Simulation summary

At the r2SCAN+rVV10 level, ilmenite-type NiTiO3 (remark: not the ground state) shows a unit cell volume (hexagonal axes) of 297.6 Å³ and a number of atoms in the cell of 30.
According to DFT (r2SCAN), Mg3(SO4)2(SeO4) in Pnma has a unit cell volume of 843.1 Å³ and a number of formula units Z of 4.
According to r2SCAN+rVV10, HgZnSiSe4 in I-4 has a unit cell volume of 341.6 Å³ and a number of atoms in the cell of 14.
According to DFT (PBE), LiRhBeAl in F-43m has a unit cell volume of 195.0 Å³ and a number of atoms in the cell of 16.
According to DFT (r2SCAN), CaCoNiGe2 in P42/mmc has a unit cell volume (10 atoms) of 163.3 Å³.
At the DFT (r2SCAN) level, Rb2P3 in Fmmm shows a unit cell volume (40 atoms) of 1286 Å³.
According to DFT (r2SCAN), NaCr2RhO8 in C2/m has a unit cell volume (Z = 2) of 316.6 Å³.
At the DFT (PBEsol) level, Ti5Al in Cmmm shows a unit cell volume (Z = 2) of 196.1 Å³.
At the DFT (r2SCAN) level, ScCu4In in F-43m shows a unit cell volume (Z = 4) of 345.1 Å³ and a volume per atom of 14.38 Å³.
At the DFT (r2SCAN) level, La2In3Si2 in C2/m shows a unit cell volume (Z = 2) of 348.5 Å³.
At the DFT (r2SCAN) level, ZnSnO3 in R-3c shows a unit cell volume (hexagonal axes, 30 atoms) of 344.0 Å³.
At the DFT (r2SCAN) level, TaRe3 in P2/m shows a unit cell volume of 61.82 Å³ and a number of formula units Z of 1.